First-principles data

1. BaScS$_2$F (No. 123): r2SCAN+SOC thermopower S (undoped, a direction, 900 K) -249 μV/K, intrinsic Seebeck coefficient along the c axis at 900 K -126 μV/K
2. Li$_4$MnAlO$_6$ (No. 5): r2SCAN+U local magnetic moment on Mn 2.52 μB
3. ZrSnSe$_4$ (No. 44): r2SCAN+rVV10 κ$_{lat}$ along the a axis at 300 K from the phonon Boltzmann equation in r2SCAN 5.27 W m-1 K-1, r2SCAN BTE mean free path Λ$_{50}$ at 50% thermal conductivity accumulation at 300 K 29.8 nm, isotropic average of the lattice thermal conductivity tensor at 300 K without isotopic disorder (phonon Boltzmann equation, r2SCAN meta-GGA) 3.13 W m-1 K-1, Γ$_{4ph}$/Γ$_{total}$ of heat-carrying phonons at 300 K (r2SCAN, BTE) 10.7 %, max. principal κ$_L$ (300 K, BTE, r2SCAN) 5.27 W m-1 K-1
4. OsGaAl (No. 43): HSE computed band gap 1.21 eV
5. NdPd₃S₄ (Pm3̄n, #223): r²SCAN plasma energy 2.41 eV, RMS Fermi velocity 2.86 ×10⁵ m/s, ρ$_0$ × λ 28.4 ×10⁻¹⁶ Ω m²
6. Ga$_4$N$_2$PAs (No. 121): PET-OMat-S (machine-learned potential) lowest ω$_{opt}$(Γ) (< 0 if imaginary) 115.3 1/cm
7. CaZnF4 (I41/a): r²SCAN elastic shear modulus 18.4 GPa, Young's modulus E 51.1 GPa, Poisson coefficient 0.39, D$_{calc}$ 3.97 g/cm^3, bulk modulus (K) 77.5 GPa, A$_U$ 8.1
8. K3CaHP2O8 (C2/m): r²SCAN bandgap pressure coefficient α$_P$ 111 meV/GPa, computed hydrostatic deformation potential of the gap (dE_g/dlnV) -6.29 eV, computed rate of change of the minimum vertical gap with the natural logarithm of volume -6.29 eV, bulk modulus (K) 56.8 GPa
9. YIrAl11 (C2/m): r²SCAN elastic constant C$_{44}$ 44.4 GPa, elastic constant C$_{55}$ 48.5 GPa, elastic constant C$_{66}$ 45.0 GPa, elastic constant C$_{15}$ -0.4 GPa, elastic constant C$_{25}$ -13.0 GPa, elastic constant C$_{35}$ 2.2 GPa
10. Sr$_3$Pa$_2$ZrN$_6$ (No. 12): r²SCAN N 2p PDOS per atom integrated over occupied states 4.1, DOS-weighted average of E − E$_F$ over occupied N 2p states -3.69 eV
11. ScO (Pmmn): r²SCAN bulk modulus B$_0$ 135 GPa
12. Ba$_3$SiS$_5$ (No. 62), holes: r2SCAN+SOC maximum S²σ/τ at 300 K 10 ×10¹⁰ W/(m K² s), maximum S²σ/τ at 600 K 13 ×10¹⁰ W/(m K² s), maximum S²σ/τ at 900 K 14 ×10¹⁰ W/(m K² s)